Calculated properties

With r²SCAN, we obtain for CaZrMn₄Si₄ (P4/mmm) an interband ε2 (0.5 eV) of 42, an interband ε2 (0.75 eV) of 29, an interband ε2 (1 eV) of 31, an interband ε2 (1.25 eV) of 29, an interband ε2 (1.5 eV) of 25 and an interband ε2 (2 eV) of 18.

Calculations on La₂AuGa (P4/mmm) with r²SCAN yield an interband ε2 (0.5 eV) of 35, an interband ε2 (0.75 eV) of 34, an interband ε2 (1 eV) of 37, an interband ε2 (1.25 eV) of 44, an interband ε2 (1.5 eV) of 31 and an interband ε2 (2 eV) of 19.

Calculations on MnCoRuAl (F-43m) with r²SCAN yield an interband ε2 (3 eV) of 25 and an interband ε2 (5 eV) of 6.8.

Calculations on Zr₃Ni₂ (Immm) with r²SCAN yield an interband ε2 (0.5 eV) of 82, an interband ε2 (0.75 eV) of 49, an interband ε2 (1 eV) of 38, an interband ε2 (1.25 eV) of 35, an interband ε2 (1.5 eV) of 37 and an interband ε2 (2 eV) of 24.

Calculations on Y₃In₁₁ (Immm) with r²SCAN yield an interband ε2 (3 eV) of 15 and an interband ε2 (5 eV) of 3.7.

With r²SCAN, we obtain for Hf₄Ni₃Rh (Pmm2) an interband ε2 (3 eV) of 13 and an interband ε2 (5 eV) of 10.

Calculations on CaCu4P2 (P42/mnm) with r²SCAN yield an interband ε2 (0.5 eV) of 11, an interband ε2 (0.75 eV) of 7.8, an interband ε2 (1 eV) of 13, an interband ε2 (1.25 eV) of 22, an interband ε2 (1.5 eV) of 16 and an interband ε2 (2 eV) of 16.

Calculations on Mg₃Ag₂Al (Fd-3m) with r²SCAN yield an interband ε2 (3 eV) of 8.7 and an interband ε2 (5 eV) of 1.9.

Calculations on LaPdCuAs₂ (I-4m2) with r²SCAN yield an interband ε2 (0.5 eV) of 50, an interband ε2 (0.75 eV) of 39, an interband ε2 (1 eV) of 35, an interband ε2 (1.25 eV) of 21, an interband ε2 (1.5 eV) of 13 and an interband ε2 (2 eV) of 14.

With r²SCAN, we obtain for La₄Mg₃Ga (P4/mmm) an interband ε2 (3 eV) of 11 and an interband ε2 (5 eV) of 4.6.

With r²SCAN, we obtain for Ti₂RhAu (P4/mmm) an interband ε2 (3 eV) of 16 and an interband ε2 (5 eV) of 12.

Calculations on TiVB4 (P6/mmm) with r²SCAN yield an interband ε2 (3 eV) of 14 and an interband ε2 (5 eV) of 8.6.